First-principles data

* NiAuZn$_{2}$ in P4/mmm: r²SCAN L* value 76, colour parameter a* 10, CIELAB b* 9, CIELAB chroma C* 14
* Ta3SnO8 in P2: PET-OMat-S (machine-learned potential) bulk modulus K 131 GPa
* LaPd$_{2}$Ag in Pmmn: r²SCAN mean La Bader volume 20.8 Å³, mean Pd Bader volume 20.8 Å³, mean Ag Bader volume 19.9 Å³
* post-perovskite calcium ruthenium trioxide: r²SCAN enthalpy of formation -2.07 eV/atom
* AgPu(PO$_{4}$)$_{2}$ in P$\bar{1}$: r²SCAN+U enthalpy of formation -2.39 eV/atom
* IrNi$_{3}$CuAl$_{5}$ in P4mm, (110) surface plane, 6.2 Å thick film: GGA-PBEsol E$_{surf}$ 1.76 J/m^2
* NaAgIn$_{2}$Se$_{4}$ in P2/m: AMSET without the carriers' screening of phonons (r²SCAN's bands fitted to HSE06's, with spin-orbit coupling) AMSET thermopower at 600 K for 10¹⁹ cm⁻³ hole doping 466 μV K⁻¹, hole POP scattering rate at 600 K (undoped crystal) 182.2 per ps, fraction of hole scattering due to polar phonons in the pure crystal at 600 K 85 %, AMSET electrical conductivity at 600 K for a hole concentration of 10¹⁹ cm⁻³ 24 S/cm
* D03-ordered triiron aluminide: AM05 magnetic moment 1.39 μB per atom [measured: saturation moment per atom = 1.3 μB]